| Compound | Symmetry | Case | Method | Remark | Result |
|---|---|---|---|---|---|
| V₂Co₃Ga₂ | R-3m, No. 166 | - | r2SCAN | - | log-log slope of magnetic moment versus volume 2.94; bulk modulus under hydrostatic loading 171 GPa |
| Rh₃ReAs₄ | Pm, No. 6 | - | AM05 | - | cell volume per atom 16 Å^3/atom |
| PdAlCr₄S₈ | I-4m2, No. 119 | - | r2SCAN | - | shortest Al–S bond length 2.30 Å; shortest Cr–S bond length 2.34 Å; shortest Pd–S bond length 2.34 Å |
| CaZnAsF | P4/nmm | - | r2SCAN+SOC | - | undoped conductivity σ along lattice vector a divided by scattering time τ at 900 K 0.0025 ×10¹⁸ per Ω m s; intrinsic c-axis conductivity normalised by the relaxation time τ at 900 K 0.00013 ×10¹⁸ per Ω m s |
| Ca₄TiN₄ | P-1, No. 2 | (001) surface, outermost layer Ca, subsurface CaN | r2SCAN | - | perpendicular relaxation of the outermost calcium atoms away from the slab's central plane -0.05 Å |
| Ir2AsP3 | P21 | - | r2SCAN+rVV10 | - | bulk modulus B_0 201 GPa |
| Ag₂BiNi₃O₈ | P4₃32, No. 212 | temperature: 300 | Boltzmann equation in PET-OMat, on a structure that the potential relaxed and DFT didn't | - | relative weight of the Wigner coherence term in κ_lat at room temperature (BTE with an ML interatomic potential) 32.00 %; proportion of heat-carrying phonon scattering due to 4-phonon interactions at room temperature (Peierls-Boltzmann equation, machine-learning force field) 6.0 %; phonon mean-free-path at a normalised accumulated thermal conductivity of 0.5 at room temperature (Peierls–Boltzmann equation, ML interatomic potential) 13.9 nm; a-axis lattice thermal conductivity at room temperature (BTE, machine-learned potential) 1.41 W/m-K; κ_L along b at room temperature (BTE, MLIP) 1.41 W/m-K; c-axis κ_lat at room temperature from Boltzmann transport with a machine-learned force field 1.41 W/m-K |
| TiNbAlC | P6₃mc, No. 186 | - | rev-vdW-DF2 | doubtful: it includes the strain energy of another functional's geometry | formation enthalpy -0.7 eV atom⁻¹ |